crystal, space group, theory, result
YScSe3, Cmcm, r2SCAN meta-GGA, stiffness matrix element C11 148 GPa; stiffness matrix element C12 43.2 GPa; stiffness matrix element C13 45.5 GPa; stiffness matrix element C22 117 GPa; stiffness matrix element C23 52.4 GPa; stiffness matrix element C33 126 GPa
calcium pyroarsenate, P-1, r2SCAN meta-GGA, stiffness matrix element C45 -2.0 GPa; stiffness matrix element C46 -6.0 GPa; stiffness matrix element C56 -0.5 GPa
BiMgO(AsO4), P-1, r2SCAN meta-GGA, stiffness matrix element C45 23.3 GPa; stiffness matrix element C46 0.4 GPa; stiffness matrix element C56 7.4 GPa
NiRhZnIn, Pmmm, r2SCAN meta-GGA, stiffness matrix element C11 207 GPa; stiffness matrix element C12 146 GPa; stiffness matrix element C13 151 GPa; stiffness matrix element C22 242 GPa; stiffness matrix element C23 90.9 GPa; stiffness matrix element C33 260 GPa
BiScCr2O6, R3, r2SCAN+U and HSE06, stiffness matrix element C11 319 GPa; stiffness matrix element C12 154 GPa; stiffness matrix element C13 113 GPa; stiffness matrix element C33 211 GPa; stiffness matrix element C44 97.8 GPa; stiffness matrix element C14 -11.6 GPa
RbCoC4O4, C2/c, r2SCAN meta-GGA, stiffness matrix element C11 13.1 GPa; stiffness matrix element C12 8.8 GPa; stiffness matrix element C13 8.3 GPa; stiffness matrix element C22 16.7 GPa; stiffness matrix element C23 9.4 GPa; stiffness matrix element C33 13.1 GPa
LuPtSi, Pnma, r2SCAN meta-GGA, stiffness matrix element C11 222 GPa; stiffness matrix element C12 81.2 GPa; stiffness matrix element C13 94.8 GPa; stiffness matrix element C22 270 GPa; stiffness matrix element C23 145 GPa; stiffness matrix element C33 253 GPa
vanadium monotelluride, P4/nmm, r2SCAN+rVV10, stiffness matrix element C11 53.3 GPa; stiffness matrix element C12 30.3 GPa; stiffness matrix element C13 11.2 GPa; stiffness matrix element C33 33.4 GPa; stiffness matrix element C44 15.2 GPa; stiffness matrix element C66 35.1 GPa
TiRhCuGa, F-43m, r2SCAN meta-GGA, stiffness matrix element C11 201 GPa; stiffness matrix element C12 170 GPa; stiffness matrix element C44 81.5 GPa
Bi2MgSnO6, P21/c, r2SCAN meta-GGA, stiffness matrix element C44 90.9 GPa; stiffness matrix element C55 80.6 GPa; stiffness matrix element C66 56.4 GPa; stiffness matrix element C15 1.2 GPa; stiffness matrix element C25 0.9 GPa; stiffness matrix element C35 -2.7 GPa
Ca2MgMoO6, P21/c, r2SCAN meta-GGA, stiffness matrix element C11 256 GPa; stiffness matrix element C12 99.9 GPa; stiffness matrix element C13 92.7 GPa; stiffness matrix element C22 251 GPa; stiffness matrix element C23 92.7 GPa; stiffness matrix element C33 261 GPa
Hf4ZnC2Bi, P-6m2, r2SCAN meta-GGA, stiffness matrix element C11 259 GPa; stiffness matrix element C12 86.6 GPa; stiffness matrix element C13 73.8 GPa; stiffness matrix element C33 210 GPa; stiffness matrix element C44 63.0 GPa